According to DFT (r2SCAN), Ta4V13Cr3B16 in I4/m has a unit cell volume of 722.9 Å³ and a number of formula units Z of 2.

According to DFT (PBEsol), Pd5Cu in P4/mmm has a unit-cell volume of 84.22 Å³, a number of formula units Z of 1 and a volume per atom of 14.04 Å³.

According to PET-MAD-S 1.6 (machine-learned potential), Hf3Si2 in P4/mbm has a unit cell volume of 179.5 Å³ and a number of formula units Z of 2.

According to optB86b-vdW, GaAlP2 in P-4m2 has a cell volume V of 82.40 Å³ and a number of atoms in the cell of 4.

At the DFT (r2SCAN) level, LaSH in P63/mmc shows a unit-cell volume (Z = 2) of 108.9 Å³ and a volume per atom of 18.15 Å³.

According to DFT (PBE), HfN (hafnium(III) nitride) in P63/mmc has a cell volume V of 46.98 Å³ and a number of formula units Z of 2.

According to DFT (r2SCAN), Ba2AlGe2 in Ibam has a unit cell volume (20 atoms) of 643.4 Å³.

According to DFT (r2SCAN), Ti14Nb5O4N17 in P3m1 has a conventional cell volume (40 atoms) of 406.4 Å³.

At the DFT (r2SCAN) level, CdSc2S4 in P-42m shows a unit cell volume of 185.4 Å³, a number of atoms in the cell of 7 and a volume per atom of 26.49 Å³.

According to BEEF-vdW, FeSi-type OsSi in P213 has a unit-cell volume (8 atoms) of 109.6 Å³.

At the r²SCAN+rVV10 level, Cu2AsF in P4122 shows a unit cell volume (Z = 4) of 354.9 Å³.

According to DFT (PBEsol), Tl2HSBr in P21/m has a conventional cell volume (Z = 2) of 253.0 Å³ and a volume per atom of 25.30 Å³.

At the DFT (r2SCAN) level, Sr3NbO4 in Pm-3m shows a unit cell volume (8 atoms) of 121.5 Å³ and a volume per atom of 15.19 Å³.

At the CHGNet 0.3.0 (machine-learned potential) level, In4CN2O in I-42m shows a unit cell volume (16 atoms) of 269.4 Å³.

At the hybrid DFT (HSE06) level, Ga11O15N in P1 shows a volume of the conventional unit cell of 279.4 Å³ and a number of formula units Z of 1.

According to DFT (r2SCAN), Gd2Ni2Al in Immm has a cell volume V (10 atoms) of 190.4 Å³.

According to hybrid DFT (HSE06), TiNbZn6 in P4/mmm has a conventional cell volume of 120.5 Å³, a number of formula units Z of 1 and a volume per atom of 15.06 Å³.

According to DFT (PBEsol), BaTiAg2Sb4 in P4mm has a conventional cell volume of 204.9 Å³ and a number of atoms in the cell of 8.

According to RPBE, CsYCdSe3 in Cmcm has a unit cell volume (Z = 4) of 842.6 Å³.

According to SevenNet-l3i5 (machine-learned potential), SrPd2InSn in P4/nmm has a unit cell volume of 240.6 Å³ and a number of atoms in the cell of 10.

According to SevenNet-l3i5 (machine-learned potential), Ni6InSb in P-6m2 has a conventional cell volume of 102.5 Å³ and a number of formula units Z of 1.

According to DFT (PBEsol), In3GaN4 in P3m1 has a cell volume of 115.2 Å³ and a number of formula units Z of 1.

According to MACE-MPA-0 (machine-learned potential), TiCu3 in Fm-3m has a unit cell volume (16 atoms) of 210.5 Å³.

According to DFT (PBE), trigonal trimagnesium diantimonide has a cell volume V of 133.1 Å³ and a number of formula units Z of 1.